crystal & symmetry & method & result \\
\hline
Ti3C & R-3c & GFN1-xTB (tight binding) & cell volume (hexagonal axes) 337.9 Å³; number of formula units Z 6 \\
Ga$_2$N & P2$_1$2$_1$2 & r2SCAN & cell volume 1094 Å³; number of formula units Z 26 \\
Ag$_5$Ti$_3$ & P4/mmm & PET-OMat-S (machine-learned potential) & cell volume (8 atoms) 139.0 Å³; volume per atom 17.38 Å³ \\
InGa$_5$N$_6$ & P3m1 & PET-OMAD-S (machine-learned potential) & cell volume (Z = 1) 144.5 Å³ \\
gamma-CuI & F-43m & PET-MAD-S 1.6 (machine-learned potential) & cell volume 217.3 Å³; number of atoms in the cell 8; volume per atom 27.16 Å³ \\
brannerite Ti$_2$UO$_6$ & - & r2SCAN & cell volume (18 atoms) 225.0 Å³ \\
Ti2NbPd & Fm-3m & r2SCAN+rVV10 & cell volume (Z = 4) 253.4 Å³ \\
Cs$_5$P$_5$Se$_{12}$ & P$\bar{4}$ & r2SCAN+rVV10 & cell volume 1449 Å³; number of formula units Z 2; volume per atom 32.93 Å³ \\
rock-salt AgCl & Fm$\bar{3}$m & r2SCAN & cell volume (Z = 4) 170.5 Å³ \\
Ag$_2$CoY$_8$ & C2/m & PBEsol & cell volume 561.0 Å³; number of formula units Z 2 \\
Ta$_2$HfN & P4/nmm & r2SCAN & cell volume 120.9 Å³; number of atoms in the cell 8 \\
CrSb$_3$S$_8$ & R$\bar{3}$m & rev-vdW-DF2 & cell volume (hexagonal axes, 36 atoms) 802.2 Å³; volume per atom 22.28 Å³ \\
Be$_2$FeSi & Fm$\bar{3}$m & r2SCAN & cell volume (16 atoms) 153.3 Å³ \\
Cd$_5$ZnRu & Immm & PET-OMat-S (machine-learned potential) & cell volume (14 atoms) 284.9 Å³; volume per atom 20.35 Å³ \\
TaZrBa$_2$O$_6$ & Fm$\bar{3}$m & MACE-MPA-0 (machine-learned potential) & cell volume (40 atoms) 590.5 Å³; volume per atom 14.76 Å³ \\
Al4NP3 & P3m1 & MACE-MPA-0 (machine-learned potential) & cell volume 145.6 Å³; number of formula units Z 1; volume per atom 18.20 Å³ \\
Ti$_4$BC & Imma & r2SCAN & cell volume 335.6 Å³; number of formula units Z 4 \\
NiIrSi$_4$ & R$\bar{3}$m & r2SCAN & cell volume (hexagonal axes, Z = 3) 255.0 Å³ \\
SnTiHf$_2$O$_8$ & Immm & PBEsol & cell volume 284.0 Å³; number of atoms in the cell 24 \\
Na & Im-3m & MACE-MPA-0 (machine-learned potential) & cell volume 73.23 Å³; number of atoms in the cell 2 \\
AgPd$_2$Eu$_2$ & C2/c & HSE12 & cell volume 486.0 Å³; number of formula units Z 4 \\
CrNb$_5$ & Cmmm & PBEsol & cell volume (Z = 2) 197.8 Å³; volume per atom 16.49 Å³ \\
RhRb$_3$H$_6$ & Fm$\bar{3}$m & r2SCAN & cell volume 657.4 Å³; number of atoms in the cell 40 \\
Al$_2$SSe$_2$ & Cc & BEEF-vdW & cell volume 503.8 Å³; number of formula units Z 4 \\